With MACE-MPA-0 (machine-learned potential), we obtain for the Ta-Nb-Ru-Ni compound TaNbRu2Ni4 (space group Pmm2) a lowest q = 0 optical phonon frequency ν_opt (minus sign if imaginary) of 112.0 cm⁻¹.
With DFT-r2SCAN, we obtain for Ta5V5Ge6 (tantalum vanadium germanide) (space group Amm2) a number of 5d electrons per tantalum atom in filled states of 4.1, an occupied Ta 5d band centre relative to EF of -2.56 eV, a number of 3d electrons per vanadium atom in filled states of 4.0, an occupied V 3d band centre relative to EF of -1.91 eV, a number of 4s electrons per germanium atom in filled states of 1.3 and an occupied Ge 4s band centre relative to EF of -9.86 eV.
Calculations on the La-Pd-Ag compound LaPd2Ag3 (space group P6/mmm) with DFT-r2SCAN yield a number of 5d electrons per lanthanum atom in filled states of 1.9, an occupied La 5d band centre relative to EF of -2.74 eV, a number of 4f electrons per lanthanum atom in filled states of 0.2, an occupied La 4f band centre relative to EF of -2.34 eV, a number of 4d electrons per palladium atom in filled states of 9.4 and an occupied Pd 4d band centre relative to EF of -2.71 eV.
Calculations on CaPb3Cl4F4 (space group P4mm) with DFT-r2SCAN yield a Vzz(Ca) of 1.16 ×10²¹ V/m², an asymmetry parameter of the electric field gradient at Ca of 0.00, a Ca quadrupolar coupling constant CQ (absolute value) of 1.15 MHz and a Ca NQR frequency ν_NQR (highest line) of 0.246 MHz.
Calculations on HfO2 with a crystalline ScTaN2 overlayer, with 7 O/nm² at the interface with DFT-r2SCAN (remark: a learned potential made the glass) yield a vacuum work function of the separated metal slab of 4.713 eV.
Calculations on Y2Ir3ZnGe4 (yttrium iridium zinc germanide) (space group P-4m2) with DFT-r2SCAN yield a formation energy from the elements of -0.7 eV per atom.
Calculations on the Y-Mn-Al compound YMnAl3 (space group Pnma) with DFT-r2SCAN yield a modulus of rigidity (G) of 54.2 GPa, a Young's modulus of elasticity of 132 GPa, a Poisson's ratio (μ) of 0.22, a density of 3.99 g/cc, a bulk modulus −V(∂P/∂V) of 77.5 GPa and a universal anisotropy factor AU of 0.22.
Calculations on CaPbZr2O6 (calcium lead zirconium oxide) (space group Pmc21) (temperature: 300) with DFT-HSE06 yield a component of the lattice thermal conductivity tensor along c at 300 K (DFT-HSE06, BTE) of 1.69 W/m·K.
Calculations on Cu2GaAlTe4 (copper gallium aluminum telluride) (space group I-4) with DFT-r2SCAN yield a NLO coefficient d_powder of 88.2 pm/V, a largest nonlinear optical coefficient d with fundamental and second harmonic polarised in the same direction of 121 pm/V and a Miller coefficient of 0.121 pm/V.
With DFT-HSE06, we obtain for C18H6Br2N2O2 (space group P21/c) a calculated VBM–CBM gap of 1.9 eV.
Calculations on Rh(111) deposited on HfO2(100) (polar orthorhombic hafnia type) with r²SCAN+rVV10 (remark: this method failed a lab check: a work of adhesion's change between two substrates) yield a reversible work per unit area to separate the interface into two free surfaces of 1.62 J/m², an effective work of adhesion min(W_sep, 2γ_metal) of 1.62 J/m² and a Young's contact angle of 113 degrees.
With DFT-r2SCAN, we obtain for the V-Cr-Rh compound VCrRh6 (space group P4/mmm) a number of 3d electrons per vanadium atom in filled states of 3.7, an occupied V 3d band centre relative to EF of -2.34 eV, a number of 3d electrons per chromium atom in filled states of 4.9, an occupied Cr 3d band centre relative to EF of -2.28 eV, a number of 4d electrons per rhodium atom in filled states of 8.2 and an occupied Rh 4d band centre relative to EF of -3.10 eV.
With revTPSS, we obtain for TiCrIr6 (space group P4/mmm) a calculated VBM–CBM gap of 0.0 eV.
Calculations on the Ca-Mg-Ir-In compound Ca2MgIr2In3 (space group Cm) with DFT-r2SCAN yield a DOS(EF) (with SOC) of 0.49 per eV per atom.
With r²SCAN with HSE06 band edges, we obtain for the AlP(110)/Ti interface (remark: this method failed a lab check: a barrier's change between two contacts on one III–V crystal; this method failed a lab check: a barrier's change between two nitrides or other such compounds on Si or Ge) an n-type Schottky barrier height of 0.418 eV and a p-type Schottky barrier height of 1.84 eV.
With DFT-r2SCAN, we obtain for KZnAlF6 (potassium zinc aluminum fluoride) (space group Pnma) a Vzz(K) of -1.05 ×10²¹ V/m², an asymmetry parameter of the electric field gradient at K of 0.77, a K quadrupolar coupling constant CQ (absolute value) of 1.53 MHz, a K NQR frequency ν_NQR (highest line) of 0.839 MHz, a Vzz(Zn) of -5.34 ×10²¹ V/m² and an asymmetry parameter of the electric field gradient at Zn of 0.59.